First-principles data

Crystal  Symmetry  Theory  Interband contribution to ε_2 at 3 eV  Interband contribution to ε_2 at 5 eV
Sc3IrGa3  C2/m  DFT (r2SCAN)  11  11